Task: estimate the PET-MAD-S 1.6 (machine-learned potential) result for TcN in P6_3/mmc.
Answer: unit cell volume (Z = 2) 38.54 Å³

Task: estimate the EAM (force field) result for Cu2Al2Ti in R-3m.
Answer: unit cell volume (hexagonal axes) 228.7 Å³ and number of atoms in the cell 15